Simulation summary

## HgZnS2 (P3m1)
PBEsol results
hole mass (harmonic mean over directions): 0.171 m_e
shear modulus (Hill average): 22.32 GPa
Young's modulus (Hill average): 60.21 GPa
elastic constant C11: 91.07 GPa
elastic constant C12: 50.78 GPa

## B2 RuTi (Pm-3m, #221)
r2SCAN results
electron-phonon coupling constant λ: 0.129
electrons' mean free path at 300 K: 37.08 nm